Calculated properties

With DFT (r2SCAN), we obtain for MgPd9Zn2 (P4/mmm, tetragonal) a resistivity times mean free path along worst axis of 9.66 ×10⁻¹⁶ Ω m².
With DFT (r2SCAN), we obtain for TbMn6Sn6 (P6/mmm, hexagonal) a resistivity times mean free path along worst axis of 25.9 ×10⁻¹⁶ Ω m² and a spin polarisation of current of 42 %.
With DFT (r2SCAN), we obtain for Ca6PtAg5 (Cmmm) a resistivity times mean free path along worst axis of 11.6 ×10⁻¹⁶ Ω m².
With r2SCAN+rVV10, we obtain for SbAsP2 (R3m, rhombohedral) a resistivity times mean free path along worst axis of 70.3 ×10⁻¹⁶ Ω m².
With DFT (r2SCAN), we obtain for Ba6Au5As (Immm, orthorhombic) a resistivity times mean free path along worst axis of 31.5 ×10⁻¹⁶ Ω m².
Calculations on RbMnRuAs2 (I-4m2, tetragonal) with DFT (r2SCAN) yield a resistivity times mean free path along worst axis of 99.6 ×10⁻¹⁶ Ω m² and a spin polarisation of current of -23 %.
With DFT (r2SCAN), we obtain for SrPdAs (P6_3/mmc, hexagonal) a resistivity times mean free path along worst axis of 92.2 ×10⁻¹⁶ Ω m².
Calculations on Zr3PdPt2ZnGa2 (Amm2, orthorhombic) with DFT (r2SCAN) yield a resistivity times mean free path along worst axis of 155 ×10⁻¹⁶ Ω m².
With DFT (r2SCAN), we obtain for Mg2Ni3Ge2 (R3m, rhombohedral) a resistivity times mean free path along worst axis of 13.8 ×10⁻¹⁶ Ω m².
With DFT (r2SCAN), we obtain for Ca2Pd6Ge (P-3m1, trigonal) a resistivity times mean free path along worst axis of 24.4 ×10⁻¹⁶ Ω m².
Calculations on PdCu5Au2 (I4/mmm, tetragonal) with DFT (r2SCAN) yield a resistivity times mean free path along worst axis of 11.5 ×10⁻¹⁶ Ω m².
With DFT (r2SCAN), we obtain for Hf2ZrZnN (Cmcm) a resistivity times mean free path along worst axis of 27.4 ×10⁻¹⁶ Ω m².
Calculations on Nb6VCr (I4/mmm) with DFT (r2SCAN) yield a resistivity times mean free path along worst axis of 12.4 ×10⁻¹⁶ Ω m² and a spin polarisation of current of 9 %.
With DFT (r2SCAN), we obtain for CoMnFeS4 (P4_122, tetragonal) a resistivity times mean free path along worst axis of 39.0 ×10⁻¹⁶ Ω m² and a spin polarisation of current of 68 %.
With DFT (r2SCAN), we obtain for Hf3ZrSb2P2 (P3m1) a resistivity times mean free path along worst axis of 52.2 ×10⁻¹⁶ Ω m².
Calculations on YHfTiIr2 (I-4m2, tetragonal) with DFT (r2SCAN) yield a resistivity times mean free path along worst axis of 16.7 ×10⁻¹⁶ Ω m².
With r2SCAN+rVV10, we obtain for Rb4Pu3HfS8 (R-3m, rhombohedral) a resistivity times mean free path along worst axis of 323 ×10⁻¹⁶ Ω m² and a spin polarisation of current of 100 %.
Calculations on SrIrGe2Si (I4mm, tetragonal) with DFT (r2SCAN) yield a resistivity times mean free path along worst axis of 22.4 ×10⁻¹⁶ Ω m².
With r2SCAN+rVV10, we obtain for InSn2Bi (P4/mmm) a resistivity times mean free path along worst axis of 7.65 ×10⁻¹⁶ Ω m².
Calculations on Y3In3HfTe8 (R-3m, rhombohedral) with r2SCAN+rVV10 yield a resistivity times mean free path along worst axis of 570 ×10⁻¹⁶ Ω m².
With DFT (r2SCAN), we obtain for ordered PdGe0.5Si0.5 (Pmc2_1, orthorhombic) a resistivity times mean free path along worst axis of 18.9 ×10⁻¹⁶ Ω m².
With DFT (r2SCAN), we obtain for YHg2 (P6/mmm) a resistivity times mean free path along worst axis of 18.1 ×10⁻¹⁶ Ω m² and a spin polarisation of current of 13 %.
With DFT (r2SCAN), we obtain for Ti8Sn2Sb (C2/m) a resistivity times mean free path along worst axis of 76.4 ×10⁻¹⁶ Ω m².
With DFT (r2SCAN), we obtain for Sr2Zn2Al (C2/m, monoclinic) a resistivity times mean free path along worst axis of 44.6 ×10⁻¹⁶ Ω m² and a spin polarisation of current of 4 %.